monoclinic Al3Sn2F17 [Cm, No. 8] | r2SCAN | mean Li half-cell voltage on discharge to 1.5 V 3.15 V | Li storage capacity down to 1.5 V 334 mAh/g | ΔV/V (Li half-cell, discharged to 1.5 V) 17 %